DFT results

Compound & Symmetry & Method & K$_{R}$ (300 K, HSE06) [GPa] & HSE06 equilibrium volume at room temperature with phonon contributions [Å³/atom] & Degree of cancellation of the positive part of the thermal expansion by negative-γ phonon modes at room temperature with the HSE06 hybrid functional [%] \\
\hline
tetragonal Nb$_{3}$S$_{2}$ & I4/mmm & first-order quasi-harmonic phonons in HSE06+D3 (with r²SCAN's k-mesh correction) & 145.2 & 15.64 & 0.00 \\